DFT results

r2SCAN+rVV10 run on KPrTe4 [P4/nbm] finished: phonon contribution to the Helmholtz free energy (T = 50 K) = 17 meV atom⁻¹, phonon contribution to the Helmholtz free energy (T = 100 K) = 9 meV atom⁻¹, phonon contribution to the Helmholtz free energy (T = 200 K) = -22 meV atom⁻¹, phonon contribution to the Helmholtz free energy (T = 298 K) = -65 meV atom⁻¹, phonon contribution to the Helmholtz free energy (T = 600 K) = -240 meV atom⁻¹, phonon contribution to the Helmholtz free energy (T = 1000 K) = -532 meV atom⁻¹
DFT-r2SCAN run on Ba3WO6 (tribarium tungstate) [P-1] finished: phonon contribution to the Helmholtz free energy (T = 50 K) = 50 meV atom⁻¹, phonon contribution to the Helmholtz free energy (T = 100 K) = 46 meV atom⁻¹, phonon contribution to the Helmholtz free energy (T = 200 K) = 30 meV atom⁻¹, phonon contribution to the Helmholtz free energy (T = 298 K) = 5 meV atom⁻¹, phonon contribution to the Helmholtz free energy (T = 600 K) = -111 meV atom⁻¹, phonon contribution to the Helmholtz free energy (T = 1000 K) = -321 meV atom⁻¹